DFT results

elemental nitrogen [Immm, No. 71] was studied in DFT-LDA (remark: doubtful: it relaxed to a cell whose proportions differ from the given one's by over 8%), where its unit cell volume equals 66.16 Å³, its number of atoms in the cell equals 4 and its volume per atom equals 16.54 Å³. Within r2SCAN meta-GGA, beta-Ag2Te [P21/c] is found to have a conventional cell volume of 276.6 Å³ and a number of formula units Z of 4.